{"compound": "Ca2Ag9Sn", "space_group": "R-3m, #166", "method": "DFT-r2SCAN", "absorptive part of the interband relative permittivity at 0.5 eV": 77, "absorptive part of the interband relative permittivity at 0.75 eV": 52, "absorptive part of the interband relative permittivity at 1 eV": 55, "absorptive part of the interband relative permittivity at 1.25 eV": 35, "absorptive part of the interband relative permittivity at 1.5 eV": 25, "absorptive part of the interband relative permittivity at 2 eV": 14}
{"compound": "Mo3S4", "space_group": "R-3", "method": "DFT-r2SCAN", "absorptive part of the interband relative permittivity at 0.5 eV": 27, "absorptive part of the interband relative permittivity at 0.75 eV": 17, "absorptive part of the interband relative permittivity at 1 eV": 12, "absorptive part of the interband relative permittivity at 1.25 eV": 7.9, "absorptive part of the interband relative permittivity at 1.5 eV": 10, "absorptive part of the interband relative permittivity at 2 eV": 13}
{"compound": "Co2GaGe", "space_group": "P4/mmm, #123", "method": "DFT-r2SCAN", "absorptive part of the interband relative permittivity at 0.5 eV": 47, "absorptive part of the interband relative permittivity at 0.75 eV": 18, "absorptive part of the interband relative permittivity at 1 eV": 11, "absorptive part of the interband relative permittivity at 1.25 eV": 10, "absorptive part of the interband relative permittivity at 1.5 eV": 11, "absorptive part of the interband relative permittivity at 2 eV": 15}
{"compound": "Ni2MnAl", "space_group": "P4/mmm, #123", "method": "DFT-r2SCAN", "absorptive part of the interband relative permittivity at 0.5 eV": 32, "absorptive part of the interband relative permittivity at 0.75 eV": 33, "absorptive part of the interband relative permittivity at 1 eV": 25, "absorptive part of the interband relative permittivity at 1.25 eV": 18, "absorptive part of the interband relative permittivity at 1.5 eV": 16, "absorptive part of the interband relative permittivity at 2 eV": 14}